[r2SCAN+U] SrFeF6 (space group R-3m): electrons per atom (filled shells, Fe 3d) = 5.4, band centre from the Fermi level (filled shells, Fe 3d) = -6.05 eV, electrons per atom (filled shells, F 2p) = 5.6, band centre from the Fermi level (filled shells, F 2p) = -2.88 eV
[r²SCAN] BiAu5Ca6 (space group Cmmm): electrons per atom (filled shells, Au 5d) = 9.9, band centre from the Fermi level (filled shells, Au 5d) = -4.58 eV, electrons per atom (filled shells, Bi 6s) = 1.8, band centre from the Fermi level (filled shells, Bi 6s) = -11.06 eV, electrons per atom (filled shells, Bi 6p) = 4.8, band centre from the Fermi level (filled shells, Bi 6p) = -2.27 eV
[r²SCAN] Mn3Ni9Ga4 (space group P4/mmm): electrons per atom (filled shells, Ga 4p) = 2.8, band centre from the Fermi level (filled shells, Ga 4p) = -4.13 eV
[r²SCAN] TlPt5Si (space group P4/mmm): electrons per atom (filled shells, Si 3p) = 2.8, band centre from the Fermi level (filled shells, Si 3p) = -4.98 eV